DFT results

scheelite-type SrMoO4 in I41/a, at 4 GPa | HSE06 hybrid DFT | volume change: -5.053 %
ordered Mg₀.₂Cd₀.₈Se₀.₄Te₀.₆ in No. 160, under 4 GPa pressure | HSE06 hybrid DFT | volume change: -7.606 %